Simulation summary

Crystal	Symmetry	Case	Functional	Remark	Result
intermetallic MoPt2	Immm	+0.8% biaxial strain parallel to (100)	PET-OMat-S (machine-learned potential)	-	strain-induced change in total energy 2.908 meV/atom; direction-averaged in-plane stress σ_ip (positive for tension) 3.774 GPa
Ga2O3	Pbcn	+1% biaxial strain in the (010) plane	MACE-MPA-0 (machine-learned potential)	-	strain-induced change in total energy 2.129 meV/atom; direction-averaged in-plane stress σ_ip (positive for tension) 3.449 GPa
AlGeTaO6	P42nm	uniaxially strained by +3% along [001], zero transverse strain	PET-OMat-S+D3(BJ) (machine-learned potential)	-	strain-induced change in total energy 12.81 meV/atom; longitudinal stress in uniaxial tension (+) or compression (−) 13.01 GPa
MgHCl	P63/mmc	+1.5% biaxial strain parallel to (11-20)	PET-OMat-S (machine-learned potential)	-	strain-induced change in total energy 1.339 meV/atom; direction-averaged in-plane stress σ_ip (positive for tension) 0.732 GPa
cobalt nitride Co4N	Pm-3m	uniaxially strained by -2% along [111]	PET-OMat-S (machine-learned potential)	-	strain-induced change in total energy 2.953 meV/atom; longitudinal stress in uniaxial tension (+) or compression (−) -4.501 GPa
lutetium tantalum oxide LuTaO4	P2/c	uniaxially strained by +1.6% along [010]	PBEsol	-	strain-induced change in total energy 0.970 meV/atom; longitudinal stress in uniaxial tension (+) or compression (−) 1.519 GPa
intermetallic Mg3RhGa2	Immm	uniaxially strained by +1% along [100]	MACE-MPA-0 (machine-learned potential)	doubtful: it relaxed to a cell whose proportions differ from the given one's by over 8%	strain-induced change in total energy 0.295 meV/atom; longitudinal stress in uniaxial tension (+) or compression (−) 0.497 GPa
intermetallic LaCu2Ga3	P6/mmm	-1.6% biaxial strain parallel to (10-10)	PBEsol	doubtful	strain-induced change in total energy 4.751 meV/atom
In3Ga4Sb4As3	R3m	(0001)-plane biaxial strain: +3.6%, cell clamped out of plane	MACE-MPA-0 (machine-learned potential)	-	strain-induced change in total energy 25.05 meV/atom; direction-averaged in-plane stress σ_ip (positive for tension) 3.514 GPa
titanium vanadium nitride TiVN2	R-3m	(0001)-plane biaxial strain: -2.25%, cell clamped out of plane	PET-OMat-S (machine-learned potential)	-	strain-induced change in total energy 19.10 meV/atom; direction-averaged in-plane stress σ_ip (positive for tension) -15.60 GPa
ordered Mg0.5Cd0.25Zn0.25O	P-4m2	uniaxially strained by +1% along [001], zero transverse strain	optPBE-vdW	-	strain-induced change in total energy 0.452 meV/atom; longitudinal stress in uniaxial tension (+) or compression (−) 1.340 GPa
intermetallic IrNi7	Fm-3m	uniaxially strained by +3% along [001], zero transverse strain	MACE-MPA-0 (machine-learned potential)	-	strain-induced change in total energy 9.705 meV/atom; longitudinal stress in uniaxial tension (+) or compression (−) 8.813 GPa
ordered Mg0.25Hg0.75S0.25Se0.5Te0.25	Cm	-2.4% biaxial strain parallel to (100)	SevenNet-l3i5+D3(BJ) (machine-learned potential)	-	strain-induced change in total energy 7.209 meV/atom; direction-averaged in-plane stress σ_ip (positive for tension) -1.674 GPa
Fe5Al3	Cmmm	+1.5% uniaxial strain along [001]	MEAM (force field)	-	strain-induced change in total energy 1.489 meV/atom; longitudinal stress in uniaxial tension (+) or compression (−) 2.596 GPa
CaIn2SiO6	Cc	-3.6% biaxial strain parallel to (001)	r2SCAN	-	strain-induced change in total energy 20.48 meV/atom; direction-averaged in-plane stress σ_ip (positive for tension) -6.918 GPa
BiTeS	C2/m	uniaxially strained by +2.4% along [010]	PET-OMAD-S (machine-learned potential)	-	strain-induced change in total energy 2.389 meV/atom; longitudinal stress in uniaxial tension (+) or compression (−) 1.021 GPa
ordered Cd0.4Zn0.6S0.4Se0.6	R3m	-2% biaxial strain parallel to (11-20)	PBEsol	-	strain-induced change in total energy 6.253 meV/atom; direction-averaged in-plane stress σ_ip (positive for tension) -2.146 GPa
Ba3Nb2SnO9	P-3m1	+2% biaxial strain in the (10-10) plane, other dimensions held	SevenNet-0 (machine-learned potential)	doubtful: this method may have relaxed the cell to another structure than the given one	strain-induced change in total energy -5.922 meV/atom; direction-averaged in-plane stress σ_ip (positive for tension) -2.389 GPa
ordered Sn0.5Ge0.5Se0.5Te0.5	R3m	uniaxially strained by +3% along [0001]	LDA	-	strain-induced change in total energy 2.821 meV/atom; longitudinal stress in uniaxial tension (+) or compression (−) 1.125 GPa
half-Heusler TiPtGe	F-43m	+1.6% biaxial strain in the (001) plane, other dimensions held	PBEsol	-	strain-induced change in total energy 8.818 meV/atom; direction-averaged in-plane stress σ_ip (positive for tension) 5.403 GPa
strontium palladium germanide SrPd5Ge2	Immm	(001)-plane biaxial strain: +3.6%, cell clamped out of plane	PET-OMat-S (machine-learned potential)	-	strain-induced change in total energy 31.06 meV/atom; direction-averaged in-plane stress σ_ip (positive for tension) 6.888 GPa
CaSn2	P-3m1	+1.5% uniaxial strain along [11-20]	LDA	-	strain-induced change in total energy 0.530 meV/atom; longitudinal stress in uniaxial tension (+) or compression (−) 0.470 GPa
intermetallic MnCoPtNi	Pmmm	-0.75% biaxial strain parallel to (001)	MACE-MPA-0 (machine-learned potential)	-	strain-induced change in total energy 1.274 meV/atom; direction-averaged in-plane stress σ_ip (positive for tension) -2.154 GPa
Ga2AlAs3	I-4m2	-1% biaxial strain in the (001) plane	GFN1-xTB (tight binding)	-	strain-induced change in total energy 1.213 meV/atom; direction-averaged in-plane stress σ_ip (positive for tension) -0.846 GPa